Fe2PdPt4Cu (P4mm) / r2SCAN / elastic constant (C11): 366 GPa / elastic constant (C12): 115 GPa / elastic constant (C13): 179 GPa / elastic constant (C33): 284 GPa / elastic constant (C44): 95.7 GPa / elastic constant (C66): 48.7 GPa
YbAgSb (F-43m) / r2SCAN / lattice constant a: 6.751 Å / density: 8.695 g/cm³ / mean distance to the nearest neighbour: 2.923 Å / mean distance from Ag to its 8 nearest neighbours: 2.923 Å
Tl2SnO3 (Pnma), n-type carriers / r2SCAN + spin-orbit coupling / highest power factor over relaxation time (with a coefficient of at least 100 microvolt per K, 300 K): 19 ×10¹⁰ W/(m K² s)
Ca2MgN2 (P21/c) / r2SCAN / isochoric specific heat at 298 K: 0.770 J/(g K)